First-principles data

At the DD-RSH-CAM level, interstitial Cu in Sn(PF6)F in P1 (remark: further charges may be stable) shows a charge-state transition level (+3/+2) referenced to the VBM of 1.62 eV, a charge-state transition level (+3/+2) under the CBM of 6.79 eV, a charge-state transition level (+2/+1) referenced to the VBM of 3.91 eV, a charge-state transition level (+2/+1) under the CBM of 4.49 eV, a charge-state transition level (+1/-1) referenced to the VBM of 5.49 eV and a charge-state transition level (+1/-1) under the CBM of 2.91 eV.